DFT results

r²SCAN+rVV10 run on zinc-blende ZnTe finished: ∂Eg/∂p = 97.5 meV/GPa, calculated volumetric deformation potential of the energy gap = -5.09 eV, calculated volume deformation potential of the minimum direct band gap = -5.09 eV, bulk modulus of elasticity = 52.2 GPa; vs measured: pressure slope of the gap = 83 meV/GPa (direct), bulk modulus = 51 GPa (cubic ZnS type, mean cation polyhedral modulus, equals crystal's by symmetry)
r²SCAN+U run on ZnCoPdO4 (space group Imma) finished: ∂Eg/∂p = -1.9 meV/GPa, calculated volumetric deformation potential of the energy gap = 0.32 eV, calculated volume deformation potential of the minimum direct band gap = 1.11 eV, volume dependence of the magnetic moment, ∂ln m/∂ln V = 0.00, bulk modulus of elasticity = 169 GPa
r2SCAN run on Mg₃MoO₆ (space group R-3) finished: ∂Eg/∂p = 12.4 meV/GPa, calculated volumetric deformation potential of the energy gap = -1.81 eV, calculated volume deformation potential of the minimum direct band gap = -2.07 eV, bulk modulus of elasticity = 145 GPa
r2SCAN run on Ag₂F₈GeSr (space group P2/m) finished: ∂Eg/∂p = -3.2 meV/GPa, calculated volumetric deformation potential of the energy gap = 0.13 eV, calculated volume deformation potential of the minimum direct band gap = 0.13 eV, bulk modulus of elasticity = 39.3 GPa
r2SCAN run on As₄Mg₃Si₂ (space group C2/c) finished: ∂Eg/∂p = 15.3 meV/GPa, calculated volumetric deformation potential of the energy gap = -0.88 eV, calculated volume deformation potential of the minimum direct band gap = -1.28 eV, bulk modulus of elasticity = 57.6 GPa
r2SCAN run on sphene (calcium titanosilicate) (space group C2/c) finished: ∂Eg/∂p = 23.6 meV/GPa, calculated volumetric deformation potential of the energy gap = -3.10 eV, calculated volume deformation potential of the minimum direct band gap = -2.25 eV, bulk modulus of elasticity = 132 GPa; vs measured: bulk modulus = 131.4 GPa (titanite A2/a, isothermal, high-pressure A2/a phase, fit to data above 3.6 GPa, K' fixed at 4, high-pressure X-ray diffraction)